{"compound": "HfZr2C3", "space_group": "#164", "method": "r2SCAN", "bulk modulus B [GPa]": 235}
{"compound": "Cu", "method": "PBEsol", "bulk modulus B [GPa]": 169, "expt.": "bulk modulus 137 GPa (300 K)"}
{"compound": "CsPOS2", "space_group": "Pnna", "method": "r2SCAN+rVV10", "bulk modulus B [GPa]": 19}
{"compound": "Zr2AuAl2", "space_group": "#12", "method": "r2SCAN", "bulk modulus B [GPa]": 127}
{"compound": "Zn3Ta2O8", "space_group": "C2/c", "method": "r2SCAN", "bulk modulus B [GPa]": 133}
{"compound": "Rb4TlBr5", "space_group": "I4", "method": "PBEsol", "bulk modulus B [GPa]": 15}
{"compound": "Y3Au2Zn2Si4", "space_group": "#71", "method": "r2SCAN", "bulk modulus B [GPa]": 105}
{"compound": "ScNi3Al2", "space_group": "#191", "method": "r2SCAN", "bulk modulus B [GPa]": 145}
{"compound": "YCuZn", "space_group": "C2/m", "method": "r2SCAN", "bulk modulus B [GPa]": 82}
{"compound": "Ba6CeO8", "space_group": "#225", "method": "r2SCAN", "bulk modulus B [GPa]": 74}
{"compound": "Cs2Sr2PAs", "space_group": "P4mm", "method": "PET-OMAD-S (machine-learned potential)", "bulk modulus B [GPa]": 19}
{"compound": "Sc5AgAu4", "space_group": "#123", "method": "PET-OMat-S (machine-learned potential)", "bulk modulus B [GPa]": 95}
{"compound": "Zr4Fe3Ru", "space_group": "#123", "method": "r2SCAN", "bulk modulus B [GPa]": 144}
{"compound": "Na3B20", "space_group": "Cmmm", "method": "r2SCAN", "bulk modulus B [GPa]": 150}
{"compound": "Nb2Ge3", "space_group": "#139", "method": "PET-OMat-S (machine-learned potential)", "bulk modulus B [GPa]": 133}
{"compound": "TiNi2Pt", "space_group": "#63", "method": "r2SCAN", "bulk modulus B [GPa]": 227}